First-principles data

Within HSE06, monoclinic AgIBr4 (C2/c) is found to have a calculated least direct gap of 2.47 eV, a calculated band gap with spin-orbit coupling of 2.37 eV and a calculated least direct gap with spin-orbit coupling of 2.40 eV.